DFT results

According to MACE-MPA-0 (machine-learned potential), orthorhombic intermetallic PdNi3 (space group Cmmm) has a unit cell volume of 97.44 Å³ and a number of atoms in the cell of 8.
According to r²SCAN, cubic PtGaSi (platinum gallium silicide) (space group F-43m) has a unit-cell volume (12 atoms) of 199.7 Å³.
At the r²SCAN level, Al shows a cell volume (4 atoms) of 63.70 Å³ and a volume per atom of 15.93 Å³.
According to r2SCAN+rVV10, tetragonal BeSe (beryllium selenide) (space group P4/nmm) has a unit cell volume (4 atoms) of 74.79 Å³ and a volume per atom of 18.70 Å³.
According to r2SCAN+rVV10, cubic OZr has a unit cell volume of 94.96 Å³ and a number of atoms in the cell of 8.
According to GGA-PBE, hexagonal NaO (sodium oxide) (space group P-62m) has a volume of the conventional unit cell (12 atoms) of 155.1 Å³.
According to OFR2, CaCu2Se2 (space group P-3m1) has a volume of the unit cell (Z = 1) of 95.07 Å³.
At the r²SCAN level, cubic CaTiPb2O6 (calcium titanium lead oxide) (space group F-43m) shows a volume of the unit cell (Z = 4) of 533.9 Å³.
According to r²SCAN, orthorhombic intermetallic Pd3Pt5Au4 (space group Pmmm) has a unit cell volume of 190.7 Å³ and a number of formula units Z of 1.
According to r2SCAN+rVV10, triclinic H2SSeSi (space group P1) has a conventional cell volume of 90.75 Å³, a number of formula units Z of 1 and a volume per atom of 18.15 Å³.
At the GGA-PBE level, antifluorite GeMg2 shows a cell volume V of 263.8 Å³ and a number of formula units Z of 4.
According to r²SCAN, NbWMo2 (space group Cmm2) has a conventional cell volume of 129.7 Å³ and a number of atoms in the cell of 8.
At the r²SCAN level, rhombohedral intermetallic La3Ir7Pd2 (space group R-3m) shows a conventional cell volume (hexagonal axes, 36 atoms) of 666.5 Å³.
At the r2SCAN+rVV10 level, Sc2SeS2 (space group Immm) shows a unit cell volume of 224.9 Å³ and a number of atoms in the cell of 10.
According to MACE-MPA-0 (machine-learned potential), tetragonal C4GaHgN4S4 (space group I-4) (remark: doubtful: it relaxed to a cell whose proportions differ from the given one's by over 8%) has a conventional cell volume of 660.5 Å³ and a number of atoms in the cell of 28.
At the GGA-PBEsol level, monoclinic Ga2Al3As5 (gallium aluminum arsenide) (space group Cm) shows a unit cell volume of 456.8 Å³ and a number of atoms in the cell of 20.